First-principles data

Li2CeCmMo4O16 (space group P-4, No. 81) was studied in r2SCAN+U, where its net moment equals 8 μB per formula unit and its magnetisation equals 0.30 T.